| Crystal | Symmetry | Method | Result |
|---|---|---|---|
| In2MgO6V | No. 1 | r2SCAN+U | RMS atomic displacement (V, a axis, 298 K) 0.062 Å; r.m.s. amplitude of vibration of vanadium parallel to the b axis at 298 K 0.060 Å; root mean square atomic displacement (V, ∥ c, 298 K) 0.064 Å; RMS atomic displacement (O, a axis, 298 K) 0.071 Å; r.m.s. amplitude of vibration of oxygen parallel to the b axis at 298 K 0.073 Å; root mean square atomic displacement (O, ∥ c, 298 K) 0.077 Å |
| Ti2MoFe | P4/mmm | r2SCAN | formation enthalpy -0.09 eV atom⁻¹ |
| C8H11Cl2NPtSe | No. 2 | r2SCAN+rVV10 | energy above hull (E_hull) 164 meV/atom; E_coh per atom 4.50 eV atom⁻¹; D_calc 2.90 g/cm³; formation energy with SOC -0.179 eV atom⁻¹ |
| Hf2ZrPd4Si4 | Immm | r2SCAN | PDOS(EF) of hafnium 5d orbitals per eV per atom of Hf 0.26; PDOS(EF) of zirconium 4d orbitals per eV per atom of Zr 0.25; PDOS(EF) of palladium 4d orbitals per eV per atom of Pd 0.10; PDOS(EF) of silicon 3p orbitals per eV per atom of Si 0.10 |